Calculated properties

When WB2 (hexagonal) is measured, the density is 12.75 g/cm³. We ran r2SCAN on WB<sub>2</sub> (R-3m, no. 166) and found that its energy above the hull (EAH) is 18 meV per atom, its atomisation energy per atom is 7.13 eV atom⁻¹, its Fermi-level density of states is 0.11 per eV per atom, its bare Sommerfeld coefficient is 0.75 mJ/(mol K²), its density is 11.92 g/cc and its E<sub>form</sub> (SOC) is -0.339 eV atom⁻¹.

We ran r2SCAN on Nb<sub>5</sub>Ga<sub>3</sub> (I4/mcm, no. 140) and found that its energy above the hull (EAH) is 10 meV per atom, its atomisation energy per atom is 5.50 eV atom⁻¹, its Fermi-level density of states is 0.52 per eV per atom, its bare Sommerfeld coefficient is 9.92 mJ/(mol K²) and its density is 8.32 g/cc.

When MgPd8Te2 (P-1) is calculated with r2SCAN, the energy above the hull (EAH) is 50 meV per atom, the atomisation energy per atom is 3.90 eV atom⁻¹, the Fermi-level density of states is 0.39 per eV per atom, the bare Sommerfeld coefficient is 10.0 mJ/(mol K²), the density is 10.06 g/cc and the E<sub>form</sub> (SOC) is -0.336 eV atom⁻¹.

When BaLaTe<sub>2</sub> (R-3m, no. 166) is calculated with r2SCAN+rVV10, the energy above the hull (EAH) is 28 meV per atom, the atomisation energy per atom is 4.82 eV atom⁻¹, the Fermi-level density of states is 0.51 per eV per atom, the bare Sommerfeld coefficient is 4.76 mJ/(mol K²), the density is 5.86 g/cc and the E<sub>form</sub> (SOC) is -1.944 eV atom⁻¹.

We ran r2SCAN on La<sub>7</sub>S (Cmcm, no. 63) and found that its energy above the hull (EAH) is 90 meV per atom, its atomisation energy per atom is 4.33 eV atom⁻¹, its Fermi-level density of states is 0.91 per eV per atom, its bare Sommerfeld coefficient is 17.20 mJ/(mol K²) and its density is 5.97 g/cc.

In experiments on Ni9S8 (C222), the density is 5.273 g/cm³ (godlevskite, calculated from X-ray cell). When Ni9S8 (C222) is calculated with r2SCAN, the energy above the hull (EAH) is 17 meV per atom, the atomisation energy per atom is 4.31 eV atom⁻¹, the Fermi-level density of states is 0.60 per eV per atom, the bare Sommerfeld coefficient is 24.1 mJ/(mol K²) and the density is 5.48 g/cc.

When NbCoNi<sub>2</sub> (Amm2, no. 38) is calculated with r2SCAN, the energy above the hull (EAH) is 13 meV per atom, the atomisation energy per atom is 5.31 eV atom⁻¹, the Fermi-level density of states is 0.26 per eV per atom, the bare Sommerfeld coefficient is 2.44 mJ/(mol K²) and the density is 9.34 g/cc.

When LaPd<sub>4</sub>CuGa<sub>2</sub> (R-3m, no. 166) is calculated with r2SCAN, the energy above the hull (EAH) is 67 meV per atom, the atomisation energy per atom is 4.39 eV atom⁻¹, the Fermi-level density of states is 0.40 per eV per atom, the bare Sommerfeld coefficient is 7.52 mJ/(mol K²) and the density is 9.23 g/cc.

We ran r2SCAN+rVV10 on CsInNpSe3 (P21/m) and found that its energy above the hull (EAH) is 58 meV per atom, its atomisation energy per atom is 4.12 eV atom⁻¹, its Fermi-level density of states is 0.28 per eV per atom, its bare Sommerfeld coefficient is 4.02 mJ/(mol K²), its density is 5.84 g/cc and its E<sub>form</sub> (SOC) is -1.354 eV atom⁻¹.

When SrCaCuAl (R3m, no. 160) is calculated with r2SCAN+rVV10, the energy above the hull (EAH) is 80 meV per atom, the atomisation energy per atom is 3.14 eV atom⁻¹, the Fermi-level density of states is 0.74 per eV per atom, the bare Sommerfeld coefficient is 6.96 mJ/(mol K²) and the density is 2.91 g/cc.

When Ca<sub>3</sub>InBi<sub>2</sub>N (Immm, no. 71) is calculated with r2SCAN+rVV10, the energy above the hull (EAH) is 39 meV per atom, the atomisation energy per atom is 3.62 eV atom⁻¹, the Fermi-level density of states is 0.10 per eV per atom, the bare Sommerfeld coefficient is 1.61 mJ/(mol K²), the density is 6.22 g/cc and the E<sub>form</sub> (SOC) is -0.881 eV atom⁻¹.

When RbLiTlSe<sub>2</sub> (C2/m, no. 12) is calculated with r2SCAN+rVV10, the energy above the hull (EAH) is 81 meV per atom, the atomisation energy per atom is 2.99 eV atom⁻¹, the Fermi-level density of states is 0.10 per eV per atom, the bare Sommerfeld coefficient is 1.15 mJ/(mol K²), the density is 4.82 g/cc and the E<sub>form</sub> (SOC) is -0.938 eV atom⁻¹.

We ran r2SCAN on MgHfRhCu (F-43m, no. 216) and found that its energy above the hull (EAH) is 75 meV per atom, its atomisation energy per atom is 4.81 eV atom⁻¹, its Fermi-level density of states is 0.62 per eV per atom, its bare Sommerfeld coefficient is 5.80 mJ/(mol K²), its density is 9.61 g/cc and its E<sub>form</sub> (SOC) is -0.458 eV atom⁻¹.

We ran r2SCAN on Sr2Mg5Si3 (P4mm) and found that its energy above the hull (EAH) is 34 meV per atom, its atomisation energy per atom is 2.93 eV atom⁻¹, its Fermi-level density of states is 0.22 per eV per atom, its bare Sommerfeld coefficient is 5.2 mJ/(mol K²) and its density is 2.63 g/cc.

We ran r2SCAN on Y<sub>3</sub>Mg<sub>3</sub>Rh<sub>2</sub>Al (P-62m, no. 189) and found that its energy above the hull (EAH) is 93 meV per atom, its atomisation energy per atom is 4.03 eV atom⁻¹, its Fermi-level density of states is 0.60 per eV per atom, its bare Sommerfeld coefficient is 12.69 mJ/(mol K²) and its density is 4.90 g/cc.

When LaY3Ga2 (Pmc21) is calculated with r2SCAN, the energy above the hull (EAH) is 31 meV per atom, the atomisation energy per atom is 4.18 eV atom⁻¹, the Fermi-level density of states is 0.57 per eV per atom, the bare Sommerfeld coefficient is 8.10 mJ/(mol K²) and the density is 5.38 g/cc.

When Y<sub>3</sub>Ni<sub>2</sub>Si<sub>4</sub> (C2/m, no. 12) is calculated with r2SCAN, the energy above the hull (EAH) is 6 meV per atom, the atomisation energy per atom is 5.37 eV atom⁻¹, the Fermi-level density of states is 0.43 per eV per atom, the bare Sommerfeld coefficient is 9.18 mJ/(mol K²) and the density is 4.98 g/cc.

We ran r2SCAN+rVV10 on Ba<sub>4</sub>AgAuI<sub>2</sub> (P2/m, no. 10) and found that its energy above the hull (EAH) is 10 meV per atom, its atomisation energy per atom is 3.40 eV atom⁻¹, its Fermi-level density of states is 0.22 per eV per atom, its bare Sommerfeld coefficient is 4.24 mJ/(mol K²), its density is 5.56 g/cc and its E<sub>form</sub> (SOC) is -1.047 eV atom⁻¹.

When Ag<sub>3</sub>ZnAl<sub>4</sub> (Pmn2<sub>1</sub>, no. 31) is calculated with r2SCAN, the energy above the hull (EAH) is 56 meV per atom, the atomisation energy per atom is 3.04 eV atom⁻¹, the Fermi-level density of states is 0.24 per eV per atom, the bare Sommerfeld coefficient is 4.56 mJ/(mol K²) and the density is 6.37 g/cc.

We ran r2SCAN on Eu<sub>3</sub>Pt<sub>2</sub> (R-3, no. 148) and found that its energy above the hull (EAH) is 0.0 meV per atom, its atomisation energy per atom is 4.53 eV atom⁻¹, its Fermi-level density of states is 0.69 per eV per atom, its bare Sommerfeld coefficient is 8.15 mJ/(mol K²), its density is 10.44 g/cc and its E<sub>form</sub> (SOC) is -0.923 eV atom⁻¹.

We ran r2SCAN on TiAuGa (Immm, no. 71) and found that its energy above the hull (EAH) is 31 meV per atom, its atomisation energy per atom is 4.11 eV atom⁻¹, its Fermi-level density of states is 0.45 per eV per atom, its bare Sommerfeld coefficient is 3.18 mJ/(mol K²), its density is 10.64 g/cc and its E<sub>form</sub> (SOC) is -0.485 eV atom⁻¹.

We ran r2SCAN+rVV10 on La<sub>4</sub>BiSb<sub>2</sub>P (P2/m, no. 10) and found that its energy above the hull (EAH) is 45 meV per atom, its atomisation energy per atom is 5.07 eV atom⁻¹, its Fermi-level density of states is 0.07 per eV per atom, its bare Sommerfeld coefficient is 1.28 mJ/(mol K²), its density is 6.47 g/cc and its E<sub>form</sub> (SOC) is -1.499 eV atom⁻¹.

We ran r2SCAN on La<sub>2</sub>Pd<sub>6</sub>GeB (R-3m, no. 166) and found that its energy above the hull (EAH) is 51 meV per atom, its atomisation energy per atom is 5.01 eV atom⁻¹, its Fermi-level density of states is 0.68 per eV per atom, its bare Sommerfeld coefficient is 16.0 mJ/(mol K²) and its density is 9.01 g/cc.

We ran r2SCAN on CrPd<sub>5</sub>Ag<sub>2</sub> (I4/mmm, no. 139) and found that its energy above the hull (EAH) is 11 meV per atom, its atomisation energy per atom is 3.82 eV atom⁻¹, its Fermi-level density of states is 0.79 per eV per atom, its bare Sommerfeld coefficient is 14.88 mJ/(mol K²) and its density is 10.8 g/cc.

We ran r2SCAN on HoNi2P2 (I4/mmm, No. 139) and found that its energy above the hull (EAH) is 0.0 meV per atom, its Fermi-level density of states is 0.29 per eV per atom, its bare Sommerfeld coefficient is 3.45 mJ/(mol K²) and its density is 8.32 g/cc.

We ran r2SCAN on SrAg<sub>2</sub>InSn (Imm2, no. 44) and found that its energy above the hull (EAH) is 39 meV per atom, its atomisation energy per atom is 2.99 eV atom⁻¹, its Fermi-level density of states is 0.40 per eV per atom, its bare Sommerfeld coefficient is 4.75 mJ/(mol K²), its density is 6.96 g/cc and its E<sub>form</sub> (SOC) is -0.355 eV atom⁻¹.

When CaPd<sub>6</sub>As<sub>4</sub> (P-6m2, no. 187) is calculated with r2SCAN, the energy above the hull (EAH) is 31 meV per atom, the atomisation energy per atom is 4.03 eV atom⁻¹, the Fermi-level density of states is 0.53 per eV per atom, the bare Sommerfeld coefficient is 13.6 mJ/(mol K²) and the density is 8.74 g/cc.

When La<sub>2</sub>Mg<sub>3</sub>Ni<sub>2</sub>Ga (Cm, no. 8) is calculated with r2SCAN, the energy above the hull (EAH) is 10 meV per atom, the atomisation energy per atom is 3.47 eV atom⁻¹, the Fermi-level density of states is 0.41 per eV per atom, the bare Sommerfeld coefficient is 7.76 mJ/(mol K²) and the density is 5.28 g/cc.

We ran r2SCAN on Na<sub>2</sub>RaPb<sub>4</sub> (I4/mmm, no. 139) and found that its energy above the hull (EAH) is 28 meV per atom, its atomisation energy per atom is 2.50 eV atom⁻¹, its Fermi-level density of states is 0.42 per eV per atom, its bare Sommerfeld coefficient is 7.00 mJ/(mol K²), its density is 7.89 g/cc and its E<sub>form</sub> (SOC) is -0.403 eV atom⁻¹.

We ran r2SCAN on Mn3RhPd12 (P4/mmm) and found that its energy above the hull (EAH) is 29 meV per atom, its atomisation energy per atom is 4.28 eV atom⁻¹, its Fermi-level density of states is 0.78 per eV per atom, its bare Sommerfeld coefficient is 29.4 mJ/(mol K²) and its density is 10.81 g/cc.

We ran r2SCAN on MoNi<sub>4</sub>Rh (F-43m, no. 216) and found that its energy above the hull (EAH) is 41 meV per atom, its atomisation energy per atom is 4.99 eV atom⁻¹, its Fermi-level density of states is 0.85 per eV per atom, its bare Sommerfeld coefficient is 11.94 mJ/(mol K²) and its density is 10.27 g/cc.

When SnHgCu2Te3Se (No. 8) is calculated with r2SCAN+rVV10, the energy above the hull (EAH) is 16 meV per atom, the atomisation energy per atom is 3.03 eV atom⁻¹, the Fermi-level density of states is 0.03 per eV per atom, the bare Sommerfeld coefficient is 0.48 mJ/(mol K²), the density is 6.66 g/cc and the E<sub>form</sub> (SOC) is -0.196 eV atom⁻¹.